First-principles data

HfTiNi2Cu2Al2 (P-4m2) by r²SCAN → unscreened free-carrier plasma energy ħω_p 3.50 eV, minimum unscreened ħω_p over polarizations 3.44 eV, lowest plasmon excitation energy 16.00 eV, absorptance averaged over the solar spectrum in the opaque limit 48 %, daylight transmittance of a 10 nm film 32 %, hyperbolic bandwidth 0.00 eV
Zn2CrWO6 (P21/c) by r²SCAN+U → mean Bader charge on zinc atoms 1.36 e, mean Bader charge on chromium atoms 1.90 e, mean Bader charge on tungsten atoms 2.88 e, mean Bader charge on oxygen atoms -1.25 e
Ca4RhAu (P4/mmm) by r²SCAN → plasma energy ħω_p 2.69 eV, Fermi-surface rms average of v_F 5.02 ×10⁵ m/s, figure of merit ρ_0λ 34.5 ×10⁻¹⁶ Ω m², minimum plasma energy ħω_p 2.58 eV, largest principal value of ω_p 2.75 eV, product of resistivity and electron mean free path along the most favourable axis 33.0 ×10⁻¹⁶ Ω m²
Al4Pt2LaSi (P4/nmm, tetragonal) by r²SCAN → E_form -1.02 eV/atom